With r2SCAN and r2SCAN+rVV10, we obtain for elemental selenium (Se) [C222<sub>1</sub>, #20] a highest infrared-active longitudinal optical mode frequency of 298 cm⁻¹. With HSE, we obtain for F<sub>S</sub> in AgZn<sub>3</sub>GaS<sub>5</sub> [P1, #1] (Wyckoff site 1a, x = 0.1, y = 0.13, z = 0.4) a charge-state transition level (1+/1-) referenced to the VBM of 2.07 eV and a charge-state transition level (1+/1-) under the CBM of 0.78 eV. With r²SCAN, we obtain for the (11-22) surface of SrZnGe [P-6m2] a surface energy of 0.85 J/m². Calculations on TiAl<sub>3</sub>N<sub>4</sub> [I4/mmm, #139] with DFT-LDA yield a DOS near E<sub>F</sub> (about ±0.4 eV) of 0.272 states/eV per atom. With GGA-PBEsol, we obtain for MnNi<sub>3</sub> [I4/mmm, #139] an a-axis resistivity at 300 K of 9.3 μΩ·cm and a ρ (I ∥ c) at 300 K of 12 μΩ·cm. In the lab, MnNi3 (ordered fcc, Pm-3m) shows a resistivity of 30 μΩ cm (atomically ordered, before neutron irradiation). Calculations on CoPt<sub>9</sub>Cu<sub>2</sub> [P4/mmm, #123] with r2SCAN + spin-orbit coupling yield a magnetocrystalline anisotropy constant of 0.14 MJ/m³ and a magnetocrystalline anisotropy energy of 0.16 meV per magnetic atom. With r²SCAN, we obtain for NaAg<sub>2</sub>(HF<sub>2</sub>)F<sub>2</sub> [Fmm2, #42] a volume per atom of 14.3 Å³/atom. Calculations on amorphous Ge34Si23Se43 with r2SCAN+rVV10 (remark: a learned potential made the glass) yield a density ρ of 4.147 g/cm3, a Young's modulus of elasticity of 38.271 GPa, an average coordination number of 3.127, a mean nearest-neighbour bond distance of 2.399 Å and an E<sub>form</sub> of -0.134 eV per atom. With strained cells' levels (r2SCAN, without spin-orbit coupling), we obtain for Cu<sub>2</sub>Pd<sub>2</sub>O<sub>3</sub> [I4<sub>1</sub>/amd, #141] (temperature: 900, bands: hse06, carriers: electrons, doping: 19) an electron deformation potential of 5.4 eV. With r²SCAN, we obtain for Y<sub>2</sub>Au<sub>3</sub>Zn<sub>4</sub>Al [P-4m2, #115] an optical dielectric constant (real part, 633 nm) of -9.7 and an Im(ε) at 633 nm of 9.2. Calculations on Sr2Pd3Sn2 [C2/m] with r²SCAN yield a per-atom electron population of the occupied Pd(4d) states of 9.5, an occupied Pd 4d band center relative to the Fermi level of -2.85 eV, a per-atom electron population of the occupied Sn(5s) states of 1.5, an occupied Sn 5s band center relative to the Fermi level of -7.44 eV, a per-atom electron population of the occupied Sn(5p) states of 3.2 and an occupied Sn 5p band center relative to the Fermi level of -2.48 eV. With r²SCAN, we obtain for YNiRh<sub>2</sub> [R-3m, #166] a PDOS(E<sub>F</sub>) of yttrium 4d orbitals per eV per atom of Y of 0.25, a PDOS(E<sub>F</sub>) of nickel 3d orbitals per eV per atom of Ni of 0.62 and a PDOS(E<sub>F</sub>) of rhodium 4d orbitals per eV per atom of Rh of 0.65. Calculations on the (100) surface of InAl2NP2 [Imm2] (7.5 Å film) with SG4 yield a surface ionization energy of 5.44 eV. With DD-RSH-CAM, we obtain for H<sub>i</sub> in monoclinic rubidium tantalate a charge-state transition level (1+/1-) referenced to the VBM of 5.45 eV and a charge-state transition level (1+/1-) under the CBM of 1.55 eV. Calculations on AgSb3Te4 [I4/mmm] with r2SCAN+rVV10 yield a modulus of rigidity of 19.1 GPa, a Young's modulus of elasticity of 51.6 GPa, a Poisson's ratio of 0.35, a density ρ of 6.96 g/cm3, a hydrostatic bulk modulus of 57.2 GPa and a universal elastic anisotropy index of 6.1. Calculations on Sc<sub>3</sub>P [Pnma, #62] with GGA-PBEsol yield a DOS near E<sub>F</sub> (about ±0.4 eV) of 1.092 states/eV per atom. Calculations on Ru2TiSi [Fm-3m] with r²SCAN yield an electron effective mass for density of states calculations of 0.95 m_0, a N<sub>C</sub> (300 K) of 2.3e+19 cm^-3, an energy separation between the two lowest conduction bands of 0.39 eV, an effective mass (holes) of 0.23 m_0, a valence band DOS mass of 0.54 m_0 and a valence band effective density of states N<sub>v</sub> at 300 K of 9.8e+18 cm^-3. Calculations on an isolated sheet of TeSe<sub>2</sub> [C2/m, #12] (4-layer slab) with PET-MAD-S 1.6+D3(BJ) (machine-learned potential) yield a cleaving energy of 0.39 J/m². Calculations on CaZnGa<sub>4</sub> [Cmcm, #63] with r²SCAN yield a per-atom electron population of the occupied Zn(3d) states of 9.9, an occupied Zn 3d band center relative to the Fermi level of -8.07 eV, a per-atom electron population of the occupied Ga(4s) states of 1.3, an occupied Ga 4s band center relative to the Fermi level of -6.01 eV, a per-atom electron population of the occupied Ga(4p) states of 2.3 and an occupied Ga 4p band center relative to the Fermi level of -3.61 eV. With r2SCAN + spin-orbit coupling, we obtain for electrons in Sn3O4 [P21/c] a Seebeck coefficient α for a doping density of 1e+18/cm³ at 300 K of -498 uV/K, a Seebeck coefficient α for a doping density of 1e+19/cm³ at 300 K of -302 uV/K, a Seebeck coefficient α for a doping density of 1e+20/cm³ at 300 K of -124 uV/K and a Seebeck coefficient α for a doping density of 1e+21/cm³ at 300 K of -26 uV/K. With GGA-PBEsol, we obtain for CsRbKP [F-43m, #216] a lowest ω<sub>opt</sub>(Γ) (< 0 if imaginary) of 61.95 cm⁻¹ and a refractive index difference n<sub>e</sub> − n<sub>o</sub> of 0.000. With HSE, we obtain for MgIrRhAl [F-43m, #216] a calculated band gap E<sub>g</sub> of 0.00 eV. With r²SCAN, we obtain for Ag<sub>4</sub>TeO<sub>5</sub> [C2/c, #15] an electric field gradient (EFG) V<sub>zz</sub> at tellurium nuclei of -9.16 ×10²¹ V/m² and an asymmetry parameter of the electric field gradient at Te of 0.77. Calculations on a film of MgCl<sub>2</sub>(0001) on Te(10-10) with r2SCAN+rVV10 yield an ideal work of separation of 0.163 J/m², a shortest nearest-neighbour distance across the interface of 3.54 Å and an interface dipole Δ of -0.0426 eV. Calculations on v<sub>Se</sub> in RbAuSe [Cmcm, #63] with r2SCAN+rVV10 with HSE06 band edges yield a no-phonon line energy for hole trapping by the defect in charge state -2 of 2.36 eV, an E<sub>rel</sub> (h⁺ capture at q = -2) of 0.69 eV, a ⟨ħω⟩ (h⁺ capture, initial q = -2) of 8 meV, a lower bound on the HR factor for hole capture at charge -2 of 86.2, a classical barrier for nonradiative hole capture in charge state -2 of 1.01 eV and a peak emission energy E<sub>em</sub> for hole capture at charge -2 (if radiative) of 1.67 eV. Calculations on UPtGe [Pnma, #62] with r²SCAN yield an abs(m<sub>spin</sub>) on U (SOC) of 2.12 Bohr magnetons. With r²SCAN, we obtain for Sc<sub>2</sub>Pd<sub>5</sub>Pt [Pbam, #55] a ħω_p of 4.34 eV, a √⟨v_F²⟩ of 4.20 ×10⁵ m/s, a ρ<sub>0λ</sub> product of 12.6 ×10⁻¹⁶ Ω m², a min. plasma freq. of 4.02 eV, a largest intraband plasma frequency of 4.55 eV and a resistivity × MFP along the best axis of 11.7 ×10⁻¹⁶ Ω m². With r2SCAN+rVV10, we obtain for InGeS<sub>3</sub> [C2/m, #12] (temp. 300 K) a κ<sub>ph</sub> of 2.6 W m⁻¹ K⁻¹, a monoisotopic lattice thermal conductivity of 2.6 W m⁻¹ K⁻¹, a phonon thermal conductivity for a grain size of 100 nm of 2.0 W m⁻¹ K⁻¹, a lattice component of thermal diffusivity of 1.6 mm²/s, an isochoric heat capacity per unit volume of 1.66 MJ/(m³ K) and an anharmonic phonon line width in % of frequency (heat-capacity-weighted average) of 2.6. Calculations on Bi<sub>3</sub>AsTe<sub>6</sub> [R3m, #160] with r2SCAN + spin-orbit coupling (remark: The undoped crystal's own electrons and holes change the coefficient by 10 μV/K or more up to 10¹⁹ per cm³ at 300 K, up to 10²⁰ at 600 K and up to 10²⁰ at 900 K, and the second set's often at heavier doping and lower temperature too. Those values, of which some even have their sign reversed, hang on the gap, and on giving electrons and holes the same relaxation time. r2SCAN usually makes a gap too narrow. HSE06 gives these bands a gap of 0.07 eV) yield an undoped c-axis Seebeck coefficient at 300 K of 243 uV/K. Calculations on holes in Li<sub>2</sub>ZnSnS<sub>4</sub> [Pc, #7] with HSE06 + spin-orbit coupling yield a Seebeck coefficient α for a doping density of 1e+18/cm³ at 300 K of 549 uV/K, a Seebeck coefficient α for a doping density of 1e+19/cm³ at 300 K of 355 uV/K, a Seebeck coefficient α for a doping density of 1e+20/cm³ at 300 K of 186 uV/K and a Seebeck coefficient α for a doping density of 1e+21/cm³ at 300 K of 77 uV/K. Calculations on SrMgIn<sub>2</sub> [Fm-3m, #225] with DFT-LDA (remark: without LO-TO splitting) yield a highest-frequency Γ mode without LO–TO splitting of 155 cm⁻¹. Calculations on K<sub>2</sub>CaCl<sub>4</sub> [C2/m, #12] with r²SCAN (remark: without LO-TO splitting) yield a highest-frequency Γ mode without LO–TO splitting of 252 cm⁻¹.